DFT results

Q: What does RPA+ on r2SCAN's orbitals give for phosphorus hopping between interstitial positions in 3C-carborundum (q=+1, unpaired electrons: 2) (remark: If the spin changes on the way, to 0 unpaired electrons, the barrier in HSE06 could be as low as 2.20 eV; The program warned of lost_moment; this method missed its lab check)?
A: The barrier to long-range migration in 3D is 2.23 eV.